Cu3 In3 Ni2 Pd4 (P3m1) by r2SCAN meta-GGA -> conventional cell volume (Z = 1) 176.4 Å³
Ag2IrO4 (C2/m) by r2SCAN meta-GGA -> conventional cell volume 178.1 Å³, number of formula units Z 2
cubic PdSe2 by PET-OMAD-S (machine-learned potential) -> conventional cell volume (12 atoms) 232.7 Å³, volume per atom 19.39 Å³
Zn2AlAsSe2 (Imm2) by r²SCAN+rVV10 -> conventional cell volume 270.2 Å³, number of formula units Z 2
Al1 As4 B3 (Imm2) by PBE+D3(BJ) -> conventional cell volume (16 atoms) 304.2 Å³
Cl12 Rb1 V3 (P-3) by r²SCAN+U+rVV10 -> conventional cell volume 1000 Å³, number of formula units Z 2
In1 Na1 Se2 (R-3m) by RPBE -> conventional cell volume (hexagonal axes, 12 atoms) 311.6 Å³
Ni1 O6 Sr2 U1 (P21/c) by r²SCAN+U -> conventional cell volume 272.6 Å³, number of formula units Z 2
fluorite-type BaBr2 (Fm-3m) by r2SCAN meta-GGA -> conventional cell volume (12 atoms) 460.3 Å³
Ag1 Li1 Mn2 Se6 Ti1 (P312) by r2SCAN meta-GGA -> conventional cell volume 227.5 Å³, number of formula units Z 1
ordered Ta0.5Nb0.5Si (Immm) by PET-OMat-S (machine-learned potential) -> conventional cell volume 127.4 Å³, number of atoms in the cell 8
Pb2Sb2O7 (Fd-3m) by PET-MAD-S 1.6 (machine-learned potential) -> conventional cell volume (Z = 8) 1236 Å³
Co5 Cu3 (P-6m2) by EAM (force field) -> conventional cell volume 91.50 Å³, number of formula units Z 1, volume per atom 11.44 Å³
In3 S3 Sb1 (Cm) by HSE06 hybrid DFT -> conventional cell volume (Z = 2) 440.4 Å³, volume per atom 31.46 Å³
Cl1 Cs1 (P63/mmc) by mBEEF -> conventional cell volume 176.6 Å³, number of atoms in the cell 4, volume per atom 44.15 Å³
B1 Ca1 Cu2 Zn2 (P4/mmm) by r2SCAN meta-GGA -> conventional cell volume 89.72 Å³, number of formula units Z 1
(N2H5)2(C2N8) (P-1) by r²SCAN+rVV10 -> conventional cell volume 208.6 Å³, number of atoms in the cell 24, volume per atom 8.690 Å³
Ag1 Cd1 Sn1 (I4mm) by BEEF-vdW -> conventional cell volume 141.0 Å³, number of formula units Z 2
Ge1 Hf2 (I4/mcm) by mBEEF -> conventional cell volume 223.1 Å³, number of atoms in the cell 12, volume per atom 18.59 Å³
wurtz-stannite Ag2CdGeS4 by r²SCAN+rVV10 -> conventional cell volume 361.6 Å³, number of formula units Z 2
HfFeAl (P-62m) by r2SCAN meta-GGA -> conventional cell volume 142.7 Å³, number of formula units Z 3
HgCd2SSe2 (Cm) by HSE06 hybrid DFT -> conventional cell volume 335.4 Å³, number of atoms in the cell 12
Co2 Ga2 Ir1 Mn2 Pd1 (P-4m2) by DFT (PBEsol) -> conventional cell volume 101.4 Å³, number of atoms in the cell 8
Ga1 La1 Pd2 (R-3m) by r²SCAN-L -> conventional cell volume (hexagonal axes) 250.9 Å³, number of atoms in the cell 12